When orthorhombic SnHfO4 in Pmn21 is calculated with r2SCAN, the volume of the conventional unit cell is 147.4 Å³, the number of atoms in the cell is 12 and the volume per atom is 12.28 Å³.